At the optB88-vdW level, substitutional indium on the chromium site (In$_{\mathrm{Cr}}$) in hexagonal chromium heminitride (1 in 18) (remark: doubtful: it includes the strain energy of another functional's geometry) shows an energy of substitution of 2.93 eV.
According to MS1, substitutional selenium on the antimony site (Se$_{\mathrm{Sb}}$) (site 5 of 5) in Ga$_{5}$AlPSb$_{5}$ [P1, no. 1] (1 in 10) (remark: doubtful: it includes the strain energy of another functional's geometry) has an energy of substitution of -0.34 eV.
At the r2SCAN meta-GGA level, substitutional magnesium on the sodium site (Mg$_{\mathrm{Na}}$) (site 1 of 2) in MgZn2-type Na$_{2}$Ba (1 in 24) shows an energy of substitution of 0.09 eV.
At the rVV10 level, substitutional iron on the vanadium site (Fe$_{\mathrm{V}}$) in Hf$_{2}$VTe$_{6}$ [P$\bar{1}$, no. 2] (1 in 4) shows an energy of substitution of 0.95 eV.
At the GGA-PBEsol level, Ge substituting for Al in Heusler TiCo2Al [Fm-3m] (1 in 8) shows an energy of substitution of 0.25 eV.
At the r2SCAN meta-GGA level, substitutional silicon on the gallium site (Si$_{\mathrm{Ga}}$) (site 1 of 3) in Sr$_{2}$Ir$_{3}$PtGa$_{4}$ [P$\bar{4}$m2, no. 115] (1 in 16) shows an energy of substitution of -0.44 eV.
According to r2SCAN meta-GGA, substitutional barium on the rubidium site (Ba$_{\mathrm{Rb}}$) in Rb$_{2}$LiAlH$_{6}$ [Fm$\bar{3}$m, no. 225] (1 in 8) has an energy of substitution of -0.16 eV.
According to r²SCAN+rVV10, I substituting for Se in chalcopyrite CuBSe2 [I-42d] (1 in 16) has an energy of substitution of 2.27 eV.